{"compound": "trigonal magnesium calcium fluoride MgCa2F6", "space_group": "P-31m", "system": "+1.5% uniaxial strain along [0001]", "method": "GGA-PBEsol", "lowest optical-branch frequency at the BZ center (negative for an imaginary mode) [cm^-1]": -58.13, "average electronic part of the relative permittivity": 2.178, "long-wavelength index of refraction (isotropic average)": 1.476, "optical birefringence (extraordinary minus ordinary)": -0.043}
{"compound": "monoclinic zirconium scandium carbide Zr4Sc2C3", "space_group": "C2/m", "method": "PET-MAD-S 1.6 (machine-learned potential)", "average volume per atom [Å³ per atom]": 17.7}
{"compound": "InGa2AlAs2P2", "space_group": "P2", "method": "r²SCAN", "total (electronic + ionic) dielectric constant": 12.1}
{"compound": "monoclinic samarium vanadium oxide Sm5V2O12", "space_group": "C2/m", "method": "r2SCAN+U shifted to the HSE06 gap", "real part of the refractive index for E ∥ b at 589 nm": 1.09, "index of refraction for c-polarized light (589 nm)": 2.18, "refractive index n at 589 nm for polarisation normal to (100)": 2.42}
{"compound": "tetragonal BeZnSi2As4", "space_group": "I-42m", "method": "r²SCAN", "ρ [g/cm³]": 4.443, "mean nearest-neighbour distance [Å]": 2.300, "cell length a [Å]": 5.423, "c [Å]": 10.93, "mean bond length between the Si site and its 4 nearest neighbours [Å]": 2.385}
{"compound": "Na4Al3Si3O12", "space_group": "P-43n", "system": "at 600 K", "method": "r²SCAN", "lattice contribution to the thermal conductivity [W/(m·K)]": 2.2, "phonon thermal conductivity of the isotopically pure crystal [W/(m·K)]": 2.2, "phonon thermal conductivity for a grain size of 100 nm [W/(m·K)]": 1.8, "lattice thermal diffusivity [mm²/s]": 0.98, "heat capacity at constant volume (Cv) [MJ/(m³ K)]": 2.30, "heat-capacity-weighted relative anharmonic linewidth (% of phonon frequency)": 5.5}
{"compound": "orthorhombic bismuth indium sulfide BiInS3", "space_group": "Pnma", "system": "sulfur on the indium site", "method": "r2SCAN+rVV10 with HSE06 band edges", "trap level Et − Ev (+1/0) [eV]": 1.35, "trap depth Ec − Et (+1/0) [eV]": 0.82, "trap level Et − Ev (0/-1) [eV]": 1.40, "trap depth Ec − Et (0/-1) [eV]": 0.78}
{"compound": "monoclinic Mg-Pd-Pt compound MgPd4Pt3", "space_group": "C2/m", "method": "r²SCAN", "Pd 4d partial density of states at the Fermi level per eV per Pd atom": 1.27, "Pt 5d partial density of states at the Fermi level per eV per Pt atom": 1.69}
{"compound": "As_Si at the B-type CoSi2/Si(111) interface", "system": "1.95×10¹⁴ per cm²", "method": "HSE", "remark": "the contact is strongly strained; an idealized interface; the same calculation in r2SCAN failed its lab check", "energy change on moving the impurity from bulk silicon to the interface [eV]": -0.83, "segregation energy E_seg from the CoSi2 interior [eV]": -0.81, "partition energy in CoSi2 relative to Si [eV]": -0.02}
{"compound": "orthorhombic cobalt niobium sulfide CoNb2S4", "space_group": "Pnnm", "method": "r²SCAN", "⟨V_Bader⟩(Co) [Å^3]": 10.2, "⟨V_Bader⟩(Nb) [Å^3]": 13.2, "⟨V_Bader⟩(S) [Å^3]": 20.1}
{"compound": "Li2Sr4Cd3P6", "space_group": "Cmcm", "method": "HSE", "calculated Eg (direct) [eV]": 1.39, "calculated SOC-corrected band gap [eV]": 1.33}
{"compound": "triclinic selenium monosulfide (SeS)", "space_group": "P1", "system": "at 6 GPa", "method": "PET-OMAD-S+D3(BJ) (machine-learned potential)", "remark": "doubtful: it relaxed to a cell whose proportions differ from the given one's by over 8%", "average volume per atom [Å³ per atom]": 18.4}
{"compound": "tetragonal tantalum iridium gallium antimonide Ta2Ir2GaSb", "space_group": "I-42d", "system": "at 600 K", "method": "r²SCAN", "frequency ω at which the normalized cumulative κL reaches 50% [cm^-1]": 66, "frequency ω at which the normalized cumulative κL reaches 90% [cm^-1]": 134}
{"compound": "Li3YIn4", "space_group": "R-3m", "method": "r²SCAN", "K0 [GPa]": 41}
{"compound": "rhombohedral tin disulfide (SnS2)", "space_group": "R-3m", "system": "sulfur on the tin site, site 3a at 0 0 0, in the growth that favours it most", "method": "r2SCAN+rVV10 with HSE06 band edges", "defect formation energy E^f for a mid-gap Fermi level [eV]": 1.85}
{"compound": "monoclinic GeSnS2", "space_group": "C2/m", "method": "PET-OMat-S (machine-learned potential)", "lowest optical-branch frequency at the BZ center (negative for an imaginary mode) [cm^-1]": -88.68}